Simulation summary

formula, space group, method, result
Ga₂In₃Sb₄As, Imm2, PBEsol, volume of the unit cell 617.5 Å³; number of formula units Z 2
In₅Fe, I4/mcm, PET-OMat-S (machine-learned potential), cell volume V (24 atoms) 542.0 Å³; volume per atom 22.58 Å³
Ti3PdSi4, Pm, r2SCAN, unit cell volume 118.7 Å³; number of atoms in the cell 8
BPO₃F₂, Cc, r2SCAN, conventional cell volume (Z = 4) 318.6 Å³
Ag₃GdCl₆, R3̄, PBE+U, "volume of the conventional unit cell (hexagonal axes, 30 atoms) 792.0 Å³"
Al₃B₂Sb₅, I4̄m2, r2SCAN, unit-cell volume (Z = 2) 494.1 Å³
Ga₂Ta₄CN, P3̄m1, TPSS, volume of the conventional unit cell (Z = 1) 111.5 Å³
Cu₄Ru₃Ta₃, P3m1, MACE-MPA-0 (machine-learned potential), unit-cell volume (Z = 1) 145.6 Å³; volume per atom 14.56 Å³
AlB5P6, P-62m, PBE+D3(BJ), unit-cell volume 196.1 Å³; number of formula units Z 1
NaInAs, C2/m, PBEsol, unit cell volume 319.1 Å³; number of atoms in the cell 12
PdNi₆V₂, C2/m, r2SCAN, volume of the unit cell 204.3 Å³; number of atoms in the cell 18
InNaCs₂I₆, P4/mmm, PBEsol, unit cell volume 434.0 Å³; number of atoms in the cell 10